Compound	Space group	System	Method	Remark	Result
WRu$_{3}$	Pmmn	-	r2SCAN	-	5d-projected electron count per W site in the occupied bands 4.8; barycentre of the filled part of the W 5d band referenced to the Fermi energy -2.86 eV; 4d-projected electron count per Ru site in the occupied bands 7.2; barycentre of the filled part of the Ru 4d band referenced to the Fermi energy -2.90 eV
RbAsCl$_{3}$F	P1	-1.5% (001) biaxial strain	HSE06+BSE	-	binding energy E$_{b}$ of the lowest-energy direct exciton 1.706 eV; lowest optically allowed excitonic transition energy 3.150 eV; real part of the complex refractive index at 589 nm with excitonic effects 1.920
stannite Cu$_{2}$CdSnTe$_{4}$	-	self-trapped hole	r2SCAN+rVV10	no self-trapped carrier was found	E$_{trap}$ 0.00 eV
MgZn$_{2}$N$_{2}$	P-3m1	-	r2SCAN	-	m* of holes parallel to the (001) plane 0.84 m₀; m$_{h}$* along c 3.0 m₀
MnAuSn	F-43m	(110) surface, ending in MnAuSn over MnAuSn	r2SCAN	-	WF 4.52 eV
Tl3La3US8	R-3m	-	r2SCAN+rVV10	-	volume per atom 30.2 Å3/atom
cobalt(II) tellurite	Pnma	-	MACE-MPA-0 (machine-learned potential)	not the ground state	polycrystalline shear modulus in the Voigt-Reuss-Hill approximation 39.98 GPa; Young's modulus E in the Hill approximation 104.9 GPa; Poisson's ratio ν$_{H}$ in the Hill approximation 0.312; longitudinal acoustic velocity (polycrystalline average) 4.880 km/s; polycrystalline transverse sound velocity 2.553 km/s; Θ$_{D}$ (elastic) 364.5 K
Y2ScMgO	P4/mmm	-	r2SCAN	-	mean net atomic charge of Y from Bader analysis 0.96 e; mean net atomic charge of Sc from Bader analysis -0.07 e; mean net atomic charge of Mg from Bader analysis -0.23 e; mean net atomic charge of O from Bader analysis -1.61 e